First-principles data

monoclinic PdZrO4 (palladium zirconium oxide) (P2/c) was studied in DFT (r2SCAN), where its unit cell volume (Z = 2) equals 138.8 Å³.